{"formula": "Ga2Te5", "sg": "C2/m", "case": "at 300 K", "xc": "r2SCAN+rVV10", "frequency below which heat is carried in 100 nm grains (50%) [cm-1]": 42, "frequency below which heat is carried in 100 nm grains (90%) [cm-1]": 98}
{"formula": "CuFe2InSe4", "sg": "I-42m", "case": "at 300 K", "xc": "DFT-r2SCAN", "frequency below which heat is carried in 100 nm grains (50%) [cm-1]": 46, "frequency below which heat is carried in 100 nm grains (90%) [cm-1]": 97}
{"formula": "wurtzite CoO", "case": "at 300 K", "xc": "r2SCAN+U", "frequency below which heat is carried in 100 nm grains (50%) [cm-1]": 113, "frequency below which heat is carried in 100 nm grains (90%) [cm-1]": 186}
{"formula": "RuSe2", "sg": "Pa-3", "case": "at 300 K", "xc": "DFT-r2SCAN", "frequency below which heat is carried in 100 nm grains (50%) [cm-1]": 119, "frequency below which heat is carried in 100 nm grains (90%) [cm-1]": 196}
{"formula": "pekovite (SrSi2B2O8)", "case": "at 600 K", "xc": "DFT-r2SCAN", "frequency below which heat is carried in 100 nm grains (50%) [cm-1]": 85, "frequency below which heat is carried in 100 nm grains (90%) [cm-1]": 469}
{"formula": "PdBr2", "sg": "C2/c", "case": "at 600 K", "xc": "r2SCAN+rVV10", "frequency below which heat is carried in 100 nm grains (50%) [cm-1]": 71, "frequency below which heat is carried in 100 nm grains (90%) [cm-1]": 112}
{"formula": "Ba3TiSn2O9", "sg": "P-3m1", "case": "at 600 K", "xc": "DFT-r2SCAN", "frequency below which heat is carried in 100 nm grains (50%) [cm-1]": 81, "frequency below which heat is carried in 100 nm grains (90%) [cm-1]": 268}
{"formula": "K2PdF4", "sg": "C2/m", "case": "at 300 K", "xc": "DFT-r2SCAN", "frequency below which heat is carried in 100 nm grains (50%) [cm-1]": 53, "frequency below which heat is carried in 100 nm grains (90%) [cm-1]": 156}
{"formula": "Cd2OTe", "sg": "I-42d", "case": "at 300 K", "xc": "DFT-r2SCAN", "frequency below which heat is carried in 100 nm grains (50%) [cm-1]": 35, "frequency below which heat is carried in 100 nm grains (90%) [cm-1]": 101}
{"formula": "Co3(BO3)2", "sg": "Pnnm", "case": "at 300 K", "xc": "r2SCAN+U", "frequency below which heat is carried in 100 nm grains (50%) [cm-1]": 95, "frequency below which heat is carried in 100 nm grains (90%) [cm-1]": 241}
{"formula": "RbNdP4O12", "sg": "C2/c", "case": "at 300 K", "xc": "DFT-r2SCAN", "frequency below which heat is carried in 100 nm grains (50%) [cm-1]": 54, "frequency below which heat is carried in 100 nm grains (90%) [cm-1]": 388}
{"formula": "Pr4O4Se3", "sg": "Amm2", "case": "at 300 K", "xc": "DFT-r2SCAN", "frequency below which heat is carried in 100 nm grains (50%) [cm-1]": 72, "frequency below which heat is carried in 100 nm grains (90%) [cm-1]": 337}
{"formula": "Ba2UO2(PO4)2", "sg": "P-1", "case": "at 300 K", "xc": "DFT-r2SCAN", "frequency below which heat is carried in 100 nm grains (50%) [cm-1]": 35, "frequency below which heat is carried in 100 nm grains (90%) [cm-1]": 171}
{"formula": "Na2CaV4O12", "sg": "P4/nbm", "case": "at 300 K", "xc": "DFT-r2SCAN", "frequency below which heat is carried in 100 nm grains (50%) [cm-1]": 66, "frequency below which heat is carried in 100 nm grains (90%) [cm-1]": 259}
{"formula": "orthorhombic Nd2TiO5", "case": "at 300 K", "xc": "DFT-r2SCAN", "frequency below which heat is carried in 100 nm grains (50%) [cm-1]": 74, "frequency below which heat is carried in 100 nm grains (90%) [cm-1]": 260}
{"formula": "ThO2", "sg": "Fm-3m", "case": "at 600 K", "xc": "DFT-r2SCAN", "frequency below which heat is carried in 100 nm grains (50%) [cm-1]": 121, "frequency below which heat is carried in 100 nm grains (90%) [cm-1]": 361}
{"formula": "Ba2ScInS5", "sg": "Cmc21", "case": "at 300 K", "xc": "r2SCAN+rVV10", "frequency below which heat is carried in 100 nm grains (50%) [cm-1]": 51, "frequency below which heat is carried in 100 nm grains (90%) [cm-1]": 148}
{"formula": "SrScO(AsO4)", "sg": "C2/c", "case": "at 300 K", "xc": "DFT-r2SCAN", "frequency below which heat is carried in 100 nm grains (50%) [cm-1]": 94, "frequency below which heat is carried in 100 nm grains (90%) [cm-1]": 558}
{"formula": "wurtzite-derived Mg2SbN3", "sg": "Cmc21", "case": "at 300 K", "xc": "DFT-r2SCAN", "frequency below which heat is carried in 100 nm grains (50%) [cm-1]": 114, "frequency below which heat is carried in 100 nm grains (90%) [cm-1]": 278}
{"formula": "chalcopyrite MgSnAs2", "case": "at 600 K", "xc": "r2SCAN+rVV10", "frequency below which heat is carried in 100 nm grains (50%) [cm-1]": 46, "frequency below which heat is carried in 100 nm grains (90%) [cm-1]": 111}
{"formula": "RbSmTe2", "sg": "R-3m", "case": "at 300 K", "xc": "r2SCAN+rVV10", "frequency below which heat is carried in 100 nm grains (50%) [cm-1]": 51, "frequency below which heat is carried in 100 nm grains (90%) [cm-1]": 99}
{"formula": "MgGaMoO4", "sg": "Imma", "case": "at 300 K", "xc": "r2SCAN+U", "frequency below which heat is carried in 100 nm grains (50%) [cm-1]": 117, "frequency below which heat is carried in 100 nm grains (90%) [cm-1]": 245}
{"formula": "GeSe", "sg": "R-3m", "case": "at 600 K", "xc": "r2SCAN+rVV10", "frequency below which heat is carried in 100 nm grains (50%) [cm-1]": 56, "frequency below which heat is carried in 100 nm grains (90%) [cm-1]": 107}
{"formula": "ZnAlPS", "sg": "R3m", "case": "at 300 K", "xc": "DFT-r2SCAN", "frequency below which heat is carried in 100 nm grains (50%) [cm-1]": 105, "frequency below which heat is carried in 100 nm grains (90%) [cm-1]": 233}
{"formula": "TlHoSe2", "sg": "R-3m", "case": "at 300 K", "xc": "r2SCAN+rVV10", "frequency below which heat is carried in 100 nm grains (50%) [cm-1]": 55, "frequency below which heat is carried in 100 nm grains (90%) [cm-1]": 148}
{"formula": "antifluorite Li2Te", "sg": "Fm-3m", "case": "at 300 K", "xc": "DFT-r2SCAN", "frequency below which heat is carried in 100 nm grains (50%) [cm-1]": 68, "frequency below which heat is carried in 100 nm grains (90%) [cm-1]": 99}
{"formula": "NbVO4", "sg": "P2/c", "case": "at 300 K", "xc": "r2SCAN+U", "frequency below which heat is carried in 100 nm grains (50%) [cm-1]": 121, "frequency below which heat is carried in 100 nm grains (90%) [cm-1]": 307}
{"formula": "YAgSe2", "sg": "P212121", "case": "at 300 K", "xc": "DFT-r2SCAN", "frequency below which heat is carried in 100 nm grains (50%) [cm-1]": 30, "frequency below which heat is carried in 100 nm grains (90%) [cm-1]": 153}
{"formula": "Ca2MgF6", "sg": "P42/mnm", "case": "at 600 K", "xc": "DFT-r2SCAN", "frequency below which heat is carried in 100 nm grains (50%) [cm-1]": 88, "frequency below which heat is carried in 100 nm grains (90%) [cm-1]": 275}
{"formula": "Co2FeF6", "sg": "P42/mnm", "case": "at 300 K", "xc": "r2SCAN+U", "frequency below which heat is carried in 100 nm grains (50%) [cm-1]": 93, "frequency below which heat is carried in 100 nm grains (90%) [cm-1]": 208}
{"formula": "Y2ScAlO6", "sg": "P21/c", "case": "at 600 K", "xc": "DFT-r2SCAN", "frequency below which heat is carried in 100 nm grains (50%) [cm-1]": 88, "frequency below which heat is carried in 100 nm grains (90%) [cm-1]": 342}
{"formula": "Mg6CdZnO8", "sg": "P4/mmm", "case": "at 300 K", "xc": "DFT-r2SCAN", "frequency below which heat is carried in 100 nm grains (50%) [cm-1]": 123, "frequency below which heat is carried in 100 nm grains (90%) [cm-1]": 350}